Calculated properties

formula; space group; functional; result
Hf(CN2)2; I4/mmm; r²SCAN; "crystallographic density Dx 5.61 g/cc; cohesion energy 6.23 eV/atom"
NbIBr; F-43m; r²SCAN; "crystallographic density Dx 6.17 g/cc; ΔE vs. competing phases 94 meV per atom; cohesion energy 3.75 eV/atom"